compound, symmetry, case, experiment, method, remark, result
LaNi4Al8, I4/mmm, -, -, r2SCAN, -, shear elastic modulus 88.1 GPa; Young's modulus (Y) 215 GPa; ν 0.22; mass density 5.13 g/cm³; bulk modulus B 128 GPa; universal anisotropy index A^U 0.14
NaSb, P21/c, -, band gap = 0.82 eV, HSE06+D3, -, calculated VBM–CBM gap 0.98 eV
ordered Pd7In0.5Ga0.5, "P4/mmm, No. 123", -, -, r2SCAN, -, ε_2^inter(0.5 eV) 88; ε_2^inter(0.75 eV) 67; ε_2^inter(1 eV) 46; ε_2^inter(1.25 eV) 34; ε_2^inter(1.5 eV) 28; ε_2^inter(2 eV) 18
nickel ruthenium arsenide (NiRuAs4), "P2/m, No. 10", -, -, HSE06, -, calculated VBM–CBM gap 0.00 eV
yttrium gold sulfide (Y2AuS), "Cmcm, No. 63", -, -, r2SCAN, -, ω_p 3.54 eV; root-mean-square Fermi velocity 4.81 ×10⁵ m/s; product of electrical resistivity ρ and carrier mean free path λ 20.3 ×10⁻¹⁶ Ω m²; min. plasma freq. 1.91 eV; maximum plasma energy ħω_p 4.22 eV; resistivity–mean free path product along the best axis 14.4 ×10⁻¹⁶ Ω m²
magnesium iodide (MgI2), "P3m1, No. 156", "S-for-I substitution (site 3 of 6), site fraction 1/24", -, PET-OMat-S+D3(BJ) (machine-learned potential), -, substitution energy E_sub 1.43 eV
zirconium titanium germanide (Zr3Ti2Ge3), "P63/mcm, No. 193", -, -, r2SCAN, -, heat of formation -0.87 eV/atom
zirconium aluminum sulfide (Zr3AlS), "Cmcm, No. 63", -, -, r2SCAN, -, elastic tensor component C44 59.0 GPa; elastic tensor component C55 73.6 GPa; elastic tensor component C66 110 GPa
titanium tantalum niobium carbide (TiTaNb2C4), "P2/m, No. 10", -, -, r2SCAN, -, calculated E_g^SOC 0.00 eV
cesium thallium bromide (CsTlBr4), "P212121, No. 19", -, -, r²SCAN+rVV10, -, energy above hull (E_hull) 4 meV per atom; atomization energy per atom 2.64 eV/atom; mass density 4.95 g/cm³; SOC-corrected formation energy -1.120 eV/atom
rubidium strontium erbium bromide (RbSrErBr6), "P-31c, No. 163", -, -, r²SCAN+rVV10 shifted to the HSE06 gap, -, real part of the refractive index at 589 nm with the electric field perpendicular to c 1.74; c-axis refractive index at 589 nm 1.73
La2MgRh2, P4/mbm, -, -, r2SCAN, -, volume-normalized absorption cross section of a small nanosphere in water (400–700 nm) 15 μm²/μm³; volume-normalized absorption cross section of a small nanosphere in water (700–1350 nm) 4.0 μm²/μm³
strontium ruthenium oxide (SrRuO3), "C2221, No. 20", "(010) slab, outermost layer half a plane of Sr2O2, subsurface 2 O", "SrRuO3 (perovskite, Pnma): work function = 5.2 eV", r2SCAN, -, workfunction 3.02 eV
Ni2AuAl intermetallic, "P4/mmm, No. 123", -, -, r2SCAN, -, zz component of the Ni electric-field-gradient tensor in its principal axis system -3.33 ×10²¹ V/m²; Ni quadrupolar asymmetry parameter η_Q 0.06; Ni quadrupolar coupling constant C_Q (absolute value) 13.0 MHz; highest Ni NQR frequency 6.52 MHz; zz component of the Al electric-field-gradient tensor in its principal axis system -0.23 ×10²¹ V/m²; Al quadrupolar asymmetry parameter η_Q 0.00
MnFeNi4Ga2 intermetallic, "P4/mmm, No. 123", -, -, PBEsol, without LO-TO splitting, highest-frequency Γ mode without LO–TO splitting 288 cm-1
SrFe(AsO4)2, C2/m, -, -, HSE06, -, calculated VBM–CBM gap 1.65 eV
polar orthorhombic ZrO2, -, -, ZrO2 (phase not stated): band gap = 5.8 eV (indirect), an optimally tuned hybrid with spin-orbit coupling, -, calculated VBM–CBM gap 5.95 eV
calcium indium oxide (CaIn2O4), "Fd-3m, No. 227", -, -, r2SCAN, -, "wavenumber of the lowest-lying optical phonon at the Brillouin zone centre (negative if imaginary) 94.35 cm-1; lattice thermal conductivity at 300 K, averaged over x, y and z 14.68 W/(m·K); isotropic average of the lattice thermal conductivity tensor at 300 K in the absence of isotopic disorder 14.72 W/(m·K)"
MgGe2O5, "C2/c, No. 15", -, -, r2SCAN, -, energy above hull (E_hull) 90 meV per atom; atomization energy per atom 5.02 eV/atom; mass density 4.90 g/cm³
indium bismuth phosphide (In2BiP), "I-42d, No. 122", -, -, HSE06, -, calculated VBM–CBM gap 0.00 eV
Ce3Tb5N8, R-3m, -, -, r2SCAN, -, average volume per atom 15.4 Å³ per atom
Sc5Mg4Ti intermetallic, "P4/mmm, No. 123", -, -, r2SCAN, -, net magnetization 0.00 μ_B/atom
magnesium ruthenium oxide (Mg2RuO4), "P4122, No. 91", "(110) slab, outermost layer half a plane of Mg, subsurface Mg2Ru2O6", -, r2SCAN, -, offset of occupied surface levels above the VB edge 0.15 eV; tensile surface stress τ averaged over in-plane directions 0.5 N/m
C8H12Br2O4, "P21/c, No. 14", "O vacancy, 4e (0.12, 0.07, 0.11), μ_i from equilibrium with the host's decomposition phases", -, r²SCAN+rVV10 with HSE06 band edges, "Its formation energy is below zero at every Fermi level, so either the crystal takes up this defect in bulk, or a competing phase that would limit it isn't listed", "defect formation energy ΔH_D,q (q = +1, E_F = E_V) -0.11 eV; defect formation energy ΔH_D,q (q = 0, E_F = E_V) -0.51 eV; defect formation energy ΔH_D,q (q = -1, E_F = E_V) 4.11 eV; defect formation energy ΔH_D,q (q = -2, E_F = E_V) 9.87 eV"